Simulation summary

Crystal; Space group; Case; Method; Remark; Result
MoPt2-type WPt2; -; -; PBEsol + SOC; -; "resistivity at 300 K (a) 8.8 μΩ cm; resistivity at 300 K (b) 20 μΩ cm; resistivity at 300 K (c) 43 μΩ cm"
HfZr2S6; C2/m; -; r2SCAN+rVV10; -; "elastic constant (C11) 38.2 GPa; elastic constant (C12) 15.4 GPa; elastic constant (C13) 28.9 GPa; elastic constant (C22) 146 GPa; elastic constant (C23) 21.5 GPa; elastic constant (C33) 103 GPa"
YPd4CuAl2; R-3m; -; r²SCAN; -; "absorption of a small sphere in water (400 to 700 nm) 28 μm²/μm³; absorption of a small sphere in water (700 to 1350 nm) 3.9 μm²/μm³"
amorphous 61.7Al2O3·25.2Nb2O5·13.1HfO2; -; -; r2SCAN+rVV10; "a learned potential made the glass; this method failed its lab check; its conductivities tend to be low"; Allen-Feldman thermal conductivity (600 K) 1.39 W/(m K)
Sc3O; P63/mcm; Sc_i^{×}, supercell size: 24 atoms; HSE06; -; density of states within about 0.4 eV of the Fermi level 0.603 states/eV per atom
SrMn7N10; Pc; -; HSE06; -; calculated band gap 0.4 eV
LiAc2AgO4(211) surface; P4/mmm; -; r²SCAN; -; surface energy 0.8 J/m²
KCeCdBr6; P-31c; -; r2SCAN+U; -; "distance to the next valence band of its spin 0.00 eV; distance to the valence top of the other spin 1.36 eV"